Computed values

KHTeOF$_{4}$ (space group #4), p-type conduction by r2SCAN + spin-orbit coupling (remark: The holes are so heavy that they may hop rather than move in bands, which the calculation assumes) → Seebeck coefficient at 300 K (doping 1e+18 per cm³) 813 μV/K, Seebeck coefficient at 300 K (doping 1e+19 per cm³) 615 μV/K, Seebeck coefficient at 300 K (doping 1e+20 per cm³) 416 μV/K, Seebeck coefficient at 300 K (doping 1e+21 per cm³) 214 μV/K
aluminum monoxycarbide (Al$_{2}$CO) (space group #115), temperature: 300 K by DFT-r2SCAN → lattice thermal conductivity (a) 58 W/(m K), lattice thermal conductivity (b) 58 W/(m K), lattice thermal conductivity (c) 36 W/(m K)
Cs$_{2}$Y$_{2}$ZrSe$_{6}$ (space group #12) by r2SCAN+rVV10 → bulk modulus 34 GPa
Ta2Ge (space group I4/mcm) by DFT-r2SCAN → elastic constant (C11) 321 GPa, elastic constant (C12) 174 GPa, elastic constant (C13) 166 GPa, elastic constant (C33) 284 GPa, elastic constant (C44) 122 GPa, elastic constant (C66) 121 GPa
La$_{2}$Ni$_{3}$SnGe$_{4}$ (space group #115), 119Sn Mössbauer spectrum by DFT-r2SCAN → isomer shift against CaSnO3 or SnO2 (Sn) 1.71 mm/s, quadrupole splitting (Sn) 0.68 mm/s, field gradient Vzz (Sn) -8.17 ×10²¹ V/m², field gradient's asymmetry (Sn) 0.00
KInP2S7 (space group C2), electrons by HSE06 + spin-orbit coupling → Seebeck coefficient at 300 K (doping 1e+18 per cm³) -623 μV/K, Seebeck coefficient at 300 K (doping 1e+19 per cm³) -425 μV/K, Seebeck coefficient at 300 K (doping 1e+20 per cm³) -233 μV/K, Seebeck coefficient at 300 K (doping 1e+21 per cm³) -67 μV/K
LaSc$_{2}$MgAu$_{4}$ (space group #166) by DFT-r2SCAN → plasma frequency 3.22 eV, rms Fermi velocity 4.01 ×10⁵ m/s, resistivity times mean free path 20.4 ×10⁻¹⁶ Ω m², lowest plasma frequency 3.07 eV, highest plasma frequency 3.49 eV, resistivity times mean free path along best axis 17.9 ×10⁻¹⁶ Ω m²
K$_{2}$Y$_{2}$SeS$_{3}$ (space group #8) by PET-OMat-S (machine-learned potential) → formation energy -1.8 eV/atom
TaAu$_{3}$ (space group #123) by DFT-r2SCAN → plasma frequency 6.56 eV, rms Fermi velocity 7.47 ×10⁵ m/s, resistivity times mean free path 9.09 ×10⁻¹⁶ Ω m², lowest plasma frequency 5.15 eV, highest plasma frequency 7.16 eV, resistivity times mean free path along best axis 7.73 ×10⁻¹⁶ Ω m²
fergusonite ytterbium tantalate (space group #15) by DFT-r2SCAN → site moments (Yb) 0.94 μB
SrCaZnP$_{2}$ (space group #36), p-type conduction by r2SCAN + spin-orbit coupling (remark: The undoped crystal's own electrons and holes change the coefficient by 10 μV/K or more up to 10¹⁸ per cm³ at 600 K and up to 10¹⁹ at 900 K, and the second set's often at heavier doping and lower temperature too. Those values hang on the gap, and on giving electrons and holes the same relaxation time. r2SCAN usually makes a gap too narrow. HSE06 gives these bands a gap of 0.99 eV) → highest power factor over relaxation time (300 K) 4.4 ×10¹⁰ W/(m K² s), highest power factor over relaxation time (600 K) 12 ×10¹⁰ W/(m K² s), highest power factor over relaxation time (900 K) 21 ×10¹⁰ W/(m K² s)
LaPd5 on InAlP2(110) by DFT-r2SCAN → interface energy -0.21 J/m²
Zr$_{3}$Mn$_{3}$Ge$_{2}$Si (space group #189) by DFT-r2SCAN → resistivity times mean free path along worst axis 55.0 ×10⁻¹⁶ Ω m², spin polarisation of current 20 %
PdInGa$_{2}$ (space group #63) by DFT-r2SCAN → shear modulus 35.2 GPa, Young's modulus 93.7 GPa, Poisson ratio 0.33, density 8.28 g/cm³, hydrostatic bulk modulus 91.1 GPa, universal anisotropy index 1.7
LaMgIrO$_{6}$ (space group #149) by DFT-r2SCAN → nearest neighbours (Ir–O) 1.89 Å, nearest neighbours (Mg–O) 2.06 Å, nearest neighbours (La–O) 2.43 Å
quaternary Heusler TaFeCoAl by DFT-r2SCAN → unscreened plasma energy of free electrons 3.77 eV, lowest plasmon 20.73 eV, sunlight absorbed by an opaque piece 50 %, daylight through a 10 nm film 21 %, mean interband ε2 from 800 to 2500 nm 14